First-principles data

formula; symmetry; system; theory; remark; result
ordered HfS₀.₅Se₁.₅; P2/m; sheet, 2 layers; rVV10; -; mean electron mass 0.36 electron masses
CoFe₈; I4/mmm; -; r²SCAN; -; "density 8.01 g/cm³; energy above competing phases 2 meV/atom; cohesive energy 4.73 eV/atom; states at Fermi level 0.71 per eV per atom"
Mg₂SiO₄; Cmc2₁; native silicon interstitial; r2SCAN with HSE06 band edges; further charges may be stable; "transition level above valence band (+4/+2) 2.77 eV; transition level below conduction band (+4/+2) 3.97 eV; transition level above valence band (+2/0) 4.84 eV; transition level below conduction band (+2/0) 1.90 eV"
ZnHg₂S₃; Cmc2₁; sulfur antisite on the mercury site; the study of a defect in DD-RSH-CAM (with r2SCAN's lattice and size correction); -; "defect's donor level by DD-RSH-CAM, below the conduction-band bottom 0.94 eV; defect's deepest level by DD-RSH-CAM, from the nearer band edge 0.67 eV"
EuPt4B; P6/mmm; -; r2SCAN+U; -; "Curie temperature 34 K; mean field temperature 43 K; magnon bandwidth 4.8 meV"
MgBe₃SeTe₃; R3m; -; HSE06; without LO-TO splitting; top optical phonon 542 cm⁻¹
Sc4C2S; Cmcm; -; r²SCAN; -; "log moment slope with log volume 0.29; hydrostatic bulk modulus 119 GPa"
Ba₃BPS₇; Pnma; -; r2SCAN+rVV10; -; "mean Bader charge (Ba) 1.52 e; mean Bader charge (B) 1.75 e; mean Bader charge (P) 1.63 e; mean Bader charge (S) -1.13 e"